Computed values

* Ca5Ag2Zn intermetallic in I4/mcm, tetragonal: r2SCAN meta-GGA energy above hull (E_hull) 0.0 meV per atom, cohesive energy per atom 2.44 eV atom⁻¹, density of states at the Fermi energy 0.67 per eV per atom, bare Sommerfeld coefficient 12.72 mJ/(mol K²), density ρ 3.38 g/cc
* LaTiNbIr2 intermetallic in I-4m2, tetragonal: r2SCAN meta-GGA energy above hull (E_hull) 0.0 meV per atom, cohesive energy per atom 6.64 eV atom⁻¹, density of states at the Fermi energy 0.54 per eV per atom, bare Sommerfeld coefficient 6.40 mJ/(mol K²), density ρ 10.69 g/cc, ΔH_f (incl. SOC) -0.780 eV atom⁻¹
* titanium bismuth nitride (Ti2BiN) in P63/mmc, hexagonal: r2SCAN meta-GGA energy above hull (E_hull) 137 meV per atom, cohesive energy per atom 5.09 eV atom⁻¹, density of states at the Fermi energy 0.45 per eV per atom, bare Sommerfeld coefficient 4.20 mJ/(mol K²), density ρ 8.60 g/cc, ΔH_f (incl. SOC) -0.959 eV atom⁻¹
* Hf2NbMn intermetallic in P4/mmm, tetragonal: r2SCAN meta-GGA energy above hull (E_hull) 108 meV per atom, cohesive energy per atom 5.56 eV atom⁻¹, density of states at the Fermi energy 1.12 per eV per atom, bare Sommerfeld coefficient 10.56 mJ/(mol K²), density ρ 10.96 g/cc, ΔH_f (incl. SOC) 0.030 eV atom⁻¹
* rhodium platinum antimonide (RhPt6Sb) in P4/mmm, tetragonal: r2SCAN meta-GGA energy above hull (E_hull) 93 meV per atom, cohesive energy per atom 5.31 eV atom⁻¹, density of states at the Fermi energy 1.01 per eV per atom, bare Sommerfeld coefficient 18.96 mJ/(mol K²), density ρ 18.31 g/cc, ΔH_f (incl. SOC) -0.034 eV atom⁻¹
* Ag3ZnAl3 in R3m: r2SCAN meta-GGA energy above hull (E_hull) 86 meV per atom, cohesive energy per atom 2.93 eV atom⁻¹, density of states at the Fermi energy 0.21 per eV per atom, bare Sommerfeld coefficient 3.43 mJ/(mol K²), density ρ 6.51 g/cc
* triiron aluminide (Fe3Al) in R-3m, rhombohedral: r2SCAN meta-GGA energy above hull (E_hull) 56 meV per atom, cohesive energy per atom 4.53 eV atom⁻¹, density of states at the Fermi energy 0.45 per eV per atom, bare Sommerfeld coefficient 4.28 mJ/(mol K²), density ρ 6.58 g/cc [experimental value: Fe3Al (Fm-3m): density = 6.72 g/cm³]
* ScRh6SiP3 in P-6, hexagonal: r2SCAN meta-GGA energy above hull (E_hull) 5 meV per atom, cohesive energy per atom 5.68 eV atom⁻¹, density of states at the Fermi energy 0.57 per eV per atom, bare Sommerfeld coefficient 14.7 mJ/(mol K²), density ρ 8.43 g/cc
* thallium strontium aluminum oxide (TlSr4Al2O9) in I4/mmm, tetragonal: r2SCAN meta-GGA energy above hull (E_hull) 11 meV per atom, cohesive energy per atom 5.35 eV atom⁻¹, density of states at the Fermi energy 0.23 per eV per atom, bare Sommerfeld coefficient 8.6 mJ/(mol K²), density ρ 5.93 g/cc, ΔH_f (incl. SOC) -2.717 eV atom⁻¹
* ZrIrGa in Pnma: r2SCAN meta-GGA energy above hull (E_hull) 21 meV per atom, cohesive energy per atom 6.13 eV atom⁻¹, density of states at the Fermi energy 0.49 per eV per atom, bare Sommerfeld coefficient 3.51 mJ/(mol K²), density ρ 11.34 g/cc, ΔH_f (incl. SOC) -0.908 eV atom⁻¹
* La2RhCuAs2O2 in P-4m2, tetragonal: r2SCAN meta-GGA energy above hull (E_hull) 27 meV per atom, cohesive energy per atom 5.60 eV atom⁻¹, density of states at the Fermi energy 0.39 per eV per atom, bare Sommerfeld coefficient 7.44 mJ/(mol K²), density ρ 7.13 g/cc
* SrYAu2Zn2 intermetallic in P-3m1, trigonal: r2SCAN meta-GGA energy above hull (E_hull) 0.0 meV per atom, cohesive energy per atom 3.30 eV atom⁻¹, density of states at the Fermi energy 0.55 per eV per atom, bare Sommerfeld coefficient 7.80 mJ/(mol K²), density ρ 8.48 g/cc, ΔH_f (incl. SOC) -0.707 eV atom⁻¹
* actinium silver oxide (Ac2AgO4) in I4/mmm, tetragonal: r2SCAN meta-GGA energy above hull (E_hull) 0.0 meV per atom, cohesive energy per atom 5.75 eV atom⁻¹, density of states at the Fermi energy 0.08 per eV per atom, bare Sommerfeld coefficient 1.33 mJ/(mol K²), density ρ 8.94 g/cc, ΔH_f (incl. SOC) -2.702 eV atom⁻¹
* Ba2PtAg intermetallic in Amm2, orthorhombic: r2SCAN meta-GGA energy above hull (E_hull) 39 meV per atom, cohesive energy per atom 3.72 eV atom⁻¹, density of states at the Fermi energy 0.59 per eV per atom, bare Sommerfeld coefficient 5.56 mJ/(mol K²), density ρ 7.41 g/cc, ΔH_f (incl. SOC) -0.531 eV atom⁻¹
* La4CuGe3 in Pmm2: r2SCAN meta-GGA energy above hull (E_hull) 121 meV per atom, cohesive energy per atom 4.65 eV atom⁻¹, density of states at the Fermi energy 0.53 per eV per atom, bare Sommerfeld coefficient 10.08 mJ/(mol K²), density ρ 6.47 g/cc
* Pd14AgBi intermetallic in P4/mmm, tetragonal: r2SCAN meta-GGA energy above hull (E_hull) 9 meV per atom, cohesive energy per atom 3.99 eV atom⁻¹, density of states at the Fermi energy 1.19 per eV per atom, bare Sommerfeld coefficient 45.0 mJ/(mol K²), density ρ 12.05 g/cc, ΔH_f (incl. SOC) -0.062 eV atom⁻¹
* Ag6Zn2Ga intermetallic in C2/c, monoclinic: r2SCAN meta-GGA energy above hull (E_hull) 55 meV per atom, cohesive energy per atom 2.54 eV atom⁻¹, density of states at the Fermi energy 0.26 per eV per atom, bare Sommerfeld coefficient 5.58 mJ/(mol K²), density ρ 9.46 g/cc
* strontium silver gold nitride (Sr4AgAuN2) in Amm2, orthorhombic: r2SCAN meta-GGA energy above hull (E_hull) 5 meV per atom, cohesive energy per atom 3.52 eV atom⁻¹, density of states at the Fermi energy 0.05 per eV per atom, bare Sommerfeld coefficient 0.88 mJ/(mol K²), density ρ 5.96 g/cc, ΔH_f (incl. SOC) -0.634 eV atom⁻¹
* Ca3Y4Se8 in C2/m: r2SCAN+rVV10 energy above hull (E_hull) 21 meV per atom, cohesive energy per atom 5.26 eV atom⁻¹, density of states at the Fermi energy 0.24 per eV per atom, bare Sommerfeld coefficient 8.5 mJ/(mol K²), density ρ 4.75 g/cc
* CaIn2Ga intermetallic in I4/mmm, tetragonal: r2SCAN meta-GGA energy above hull (E_hull) 117 meV per atom, cohesive energy per atom 2.78 eV atom⁻¹, density of states at the Fermi energy 0.47 per eV per atom, bare Sommerfeld coefficient 4.40 mJ/(mol K²), density ρ 5.84 g/cc
* barium strontium silver oxide (BaSrAg2O4) in I4/mmm, tetragonal: r2SCAN meta-GGA energy above hull (E_hull) 17 meV per atom, cohesive energy per atom 4.24 eV atom⁻¹, density of states at the Fermi energy 0.15 per eV per atom, bare Sommerfeld coefficient 2.72 mJ/(mol K²), density ρ 6.61 g/cc
* lanthanum platinum indium germanide (La7Pt5In6Ge3) in P-6, hexagonal: r2SCAN meta-GGA energy above hull (E_hull) 0.0 meV per atom, cohesive energy per atom 4.94 eV atom⁻¹, density of states at the Fermi energy 0.47 per eV per atom, bare Sommerfeld coefficient 23.1 mJ/(mol K²), density ρ 9.17 g/cc, ΔH_f (incl. SOC) -1.032 eV atom⁻¹
* MgPd14As in Amm2: r2SCAN meta-GGA energy above hull (E_hull) 64 meV per atom, cohesive energy per atom 4.04 eV atom⁻¹, density of states at the Fermi energy 1.08 per eV per atom, bare Sommerfeld coefficient 40.8 mJ/(mol K²), density ρ 10.97 g/cc
* Fe2Rh9Zn intermetallic in P4/mmm, tetragonal: r2SCAN meta-GGA energy above hull (E_hull) 61 meV per atom, cohesive energy per atom 5.10 eV atom⁻¹, density of states at the Fermi energy 0.88 per eV per atom, bare Sommerfeld coefficient 25.0 mJ/(mol K²), density ρ 11.28 g/cc